SevenNet-l3i5 (machine-learned potential) run on tetragonal Pb4SeSTe2 [I-4] finished: min. optical phonon freq. at Γ (imag. as negative) = -43.04 cm^-1
SevenNet-0 (machine-learned potential) run on orthorhombic Sr2CuO3 [Immm], (001) plane strained biaxially by +1.2% finished: min. optical phonon freq. at Γ (imag. as negative) = 105.8 cm^-1
optB88-vdW run on 1T-PtS2 [P-3m1], (10-10) plane strained biaxially by -3% finished: min. optical phonon freq. at Γ (imag. as negative) = 286.1 cm^-1
SevenNet-0 (machine-learned potential) run on tetragonal La2MnCo3P4 [P-4m2] finished: min. optical phonon freq. at Γ (imag. as negative) = 63.64 cm^-1
PET-MAD-S 1.6 (machine-learned potential) run on monoclinic ZnAgGaTe3 [Cm] finished: min. optical phonon freq. at Γ (imag. as negative) = 36.56 cm^-1, orientation-averaged phonon thermal conductivity at 300 K = 3.860 W m⁻¹ K⁻¹, isotropic average of the lattice thermal conductivity tensor at 300 K in the absence of isotopic disorder = 3.901 W m⁻¹ K⁻¹
PET-OMat-S (machine-learned potential) run on Mg4CoPd2Ag [R-3m] (remark: not the ground state) finished: min. optical phonon freq. at Γ (imag. as negative) = 80.70 cm^-1
PET-OMAD-S (machine-learned potential) run on shandite-type Ni3In2Se2, (11-20) plane strained biaxially by -2.25%, remaining dimensions unchanged finished: min. optical phonon freq. at Γ (imag. as negative) = 84.28 cm^-1
PBEsol run on LaTeBr [P4/nmm], on the lattice of LaTeCl finished: min. optical phonon freq. at Γ (imag. as negative) = 62.32 cm^-1
PBEsol run on trigonal InAl3P3As [P3m1] finished: min. optical phonon freq. at Γ (imag. as negative) = 53.71 cm^-1
r2SCAN+D3(BJ) run on monoclinic HfTiSe2Te2 [Pm], (100) plane strained biaxially by +1.5%, remaining dimensions unchanged finished: min. optical phonon freq. at Γ (imag. as negative) = 72.16 cm^-1
PBEsol run on tetragonal Al5As2Sb3 [I-4m2], (001) plane strained biaxially by -1% finished: min. optical phonon freq. at Γ (imag. as negative) = 51.62 cm^-1, orientation-averaged phonon thermal conductivity at 300 K = 25.66 W m⁻¹ K⁻¹, in-plane (⊥ c) lattice thermal conductivity at 300 K = 28.99 W m⁻¹ K⁻¹, isotropic average of the lattice thermal conductivity tensor at 300 K in the absence of isotopic disorder = 26.01 W m⁻¹ K⁻¹
PBEsol run on tetragonal LuAuO [P4/nmm] finished: min. optical phonon freq. at Γ (imag. as negative) = 40.85 cm^-1
PET-MAD-S 1.6 (machine-learned potential) run on hexagonal ZrWN2 [P-6] finished: min. optical phonon freq. at Γ (imag. as negative) = 138.3 cm^-1
PET-OMAD-S (machine-learned potential) run on MgRhZn [Amm2], +3% biaxial strain in the (100) plane, other dimensions held finished: min. optical phonon freq. at Γ (imag. as negative) = 66.14 cm^-1
HSE06 run on trigonal Ca2Au2PBi [P3m1], pressure: 4 GPa finished: min. optical phonon freq. at Γ (imag. as negative) = 51.84 cm^-1
MACE-MPA-0 (machine-learned potential) run on orthorhombic FeAlF5 [Immm] finished: min. optical phonon freq. at Γ (imag. as negative) = 69.74 cm^-1
rev-vdW-DF2 run on monoclinic HSbTe2 [C2/m] finished: min. optical phonon freq. at Γ (imag. as negative) = 35.45 cm^-1, E_onset (α = 10 μm⁻¹) = 1.344 eV, reflectance at 589 nm = 53.14 %, refractive index at 589 nm = 4.864, extinction coefficient at 589 nm = 2.670, refractive index at 193 nm = 1.318
HSE06+D3 run on BiAlSe3 [R3m] finished: min. optical phonon freq. at Γ (imag. as negative) = 47.22 cm^-1
r²SCAN run on monoclinic SrPdO3 [C2/m], cell parameters taken from BaPdO3 finished: min. optical phonon freq. at Γ (imag. as negative) = -92.18 cm^-1, mean electronic dielectric constant ε∞ = 5.145, long-wavelength refractive index n∞ averaged over polarisation directions = 2.268
PBEsol run on trigonal Ta3MoZn2C2 [P3m1] finished: min. optical phonon freq. at Γ (imag. as negative) = 57.66 cm^-1, ab-plane electron-phonon resistivity at 300 K = 33.11 micro-ohm cm, c-axis electron-phonon resistivity at 300 K = 62.12 micro-ohm cm, dimensionless electron–phonon coupling λel-ph = 0.286, electron mean free path (EMFP) at 300 K = 7.701 nm
PBEsol run on tetragonal LaTeI [P4/nmm] finished: min. optical phonon freq. at Γ (imag. as negative) = 54.00 cm^-1, orientation-averaged phonon thermal conductivity at 300 K = 0.914 W m⁻¹ K⁻¹, in-plane (⊥ c) lattice thermal conductivity at 300 K = 1.012 W m⁻¹ K⁻¹, lattice thermal conductivity κL along c at 300 K = 0.718 W m⁻¹ K⁻¹, isotropic average of the lattice thermal conductivity tensor at 300 K in the absence of isotopic disorder = 0.915 W m⁻¹ K⁻¹
MACE-MPA-0 (machine-learned potential) run on SrCa3Rh [P-1] finished: min. optical phonon freq. at Γ (imag. as negative) = 29.11 cm^-1
PBEsol run on cubic HfZr3N4 [Pm-3m] finished: min. optical phonon freq. at Γ (imag. as negative) = 166.6 cm^-1, dimensionless electron–phonon coupling λel-ph = 0.673, electron mean free path (EMFP) at 300 K = 6.271 nm
HSE06 run on FeCo2Ga [Fm-3m], +0.75% uniaxial strain along [111] finished: min. optical phonon freq. at Γ (imag. as negative) = 194.2 cm^-1